Computed values

TiGeNbTe4 (Pm); r²SCAN+rVV10; net moment per formula unit: 0.00 μB
Cu2WO4 (Fmm2); r²SCAN; magnetic moment: 0.00 μB/formula unit